Computed values

r2SCAN+rVV10 predicts that NbHBr6 [P-1] has an energy above hull of 39 meV/atom, a cohesive energy of 3.03 eV/atom and a density of 4.24 g/cm³. HSE gives Sr4Al6O12S [I-43m] a computed smallest direct gap of 4.481 eV. r2SCAN with HSE06 band edges gives nitrogen substituting for oxygen in Ca2HfO4 [Pbam] (Wyckoff position 4g (0.23, 0.04, 0)) a transition level below conduction band (+3/+2) of 4.91 eV, a transition level above valence band (+2/+1) of 0.85 eV, a transition level below conduction band (+2/+1) of 4.61 eV, a transition level above valence band (+1/0) of 1.20 eV and a transition level below conduction band (+1/0) of 4.27 eV. r²SCAN gives Sc6As3Se2S [C2/m] a unscreened plasma energy of free electrons of 4.34 eV, a least unscreened plasma energy over polarisations of 3.98 eV, a lowest plasmon of 1.41 eV, a width of clear window above plasmon of 0.00 eV, a sunlight absorbed by an opaque piece of 57 % and a daylight through a 10 nm film of 54 %. r²SCAN gives Sr3Cu2In4 [C2/m] a states at the Fermi level of 0.47 per eV per atom. r²SCAN predicts that Mg3HfIr4 [P4/mmm] has a volume of 15 Å³ per atom. r²SCAN predicts that LaY3Pt2 [Pmc21] has a states at the Fermi level per eV per atom of its element (La 5d) of 1.12, a states at the Fermi level per eV per atom of its element (La 4f) of 0.092, a states at the Fermi level per eV per atom of its element (Y 4d) of 0.87 and a states at the Fermi level per eV per atom of its element (Pt 5d) of 0.13. r²SCAN gives CaAl2S4 [Cccm] a distance to the next valence band of 0.00 eV.